When Al2MgSe4 (space group R-3m) is calculated with r²SCAN+rVV10, the C_V,m at 50 K is 46.2 J/(mol K), the C_V,m at 100 K is 96.6 J/(mol K), the C_V,m at 200 K is 142.8 J/(mol K), the C_V,m at 298 K is 158.2 J/(mol K), the C_V,m at 600 K is 170.1 J/(mol K) and the C_V,m at 1000 K is 172.9 J/(mol K).
When AgRuSc2 (space group P4/mmm) is calculated with DFT-r2SCAN, the energy above hull (E_hull) is 0.0 meV atom⁻¹, the cohesive energy is 4.83 eV/atom, the density of states at the Fermi level is 0.49 per eV per atom, the band-structure Sommerfeld coefficient γ_band is 4.64 mJ/(mol K²) and the ρ is 6.83 g/cm³.
When IrAlScO6 (space group P-31c) is calculated with DFT-r2SCAN, the C_V,m at 50 K is 14.4 J/(mol K), the C_V,m at 100 K is 48.6 J/(mol K), the C_V,m at 200 K is 117.9 J/(mol K), the C_V,m at 298 K is 160.2 J/(mol K), the C_V,m at 600 K is 204.3 J/(mol K) and the C_V,m at 1000 K is 216.9 J/(mol K).
We ran DFT-r2SCAN on Ga6Fe6Y (space group Immm) and found that its S_vib at 50 K is 26 J/(mol K), its S_vib at 100 K is 113 J/(mol K), its S_vib at 200 K is 278 J/(mol K), its S_vib at 298 K is 394 J/(mol K), its S_vib at 600 K is 612 J/(mol K) and its S_vib at 1000 K is 776 J/(mol K).